Computed values

- cubic PdAg3 intermetallic [Pm-3m]: EAM (force field) unit cell volume (4 atoms) 65.37 Å³